Simulation summary

When Al2NP (R3m, No. 160) (+2% uniaxial strain along [1-100]) is calculated with PBEsol, the lowest zone-center optical phonon frequency (negative if imaginary) is 145.7 1/cm.
When In5GaN6 (Pm, No. 6) is calculated with PET-OMat-S (machine-learned potential), the lowest zone-center optical phonon frequency (negative if imaginary) is 73.43 1/cm.
When ordered Sc0.75Al0.25N (C2/m, No. 12) (-1.6% biaxial strain in the (001) plane) is calculated with r2SCAN, the lowest zone-center optical phonon frequency (negative if imaginary) is 170.9 1/cm.
We ran PET-OMAD-S (machine-learned potential) on HfTaC (R3m, No. 160) and found that its lowest zone-center optical phonon frequency (negative if imaginary) is 132.8 1/cm.
We ran PET-OMAD-S (machine-learned potential) on WMo2Si6 (C222, No. 21) (-4.5% uniaxial strain along [010], other dimensions held) and found that its lowest zone-center optical phonon frequency (negative if imaginary) is 170.2 1/cm.
When AuBiIn (F-43m, No. 216) is calculated with PBEsol, the lowest zone-center optical phonon frequency (negative if imaginary) is 86.33 1/cm.
When rock-salt sodium fluoride (+1% uniaxial strain along [111]) is calculated with PBEsol, the lowest zone-center optical phonon frequency (negative if imaginary) is 239.3 1/cm.
When unstrained BN (cubic, F-43m) is measured, the thermal conductivity is 6 W/(cm K) (polycrystal). When cubic boron nitride (+2% biaxial strain in the (110) plane) is calculated with PBEsol, the lowest zone-center optical phonon frequency (negative if imaginary) is 971.0 1/cm, the average lattice thermal conductivity at 300 K is 696.4 W/(m K) and the isotopically pure lattice thermal conductivity κ_pure at 300 K, averaged over x, y and z is 1476 W/(m K).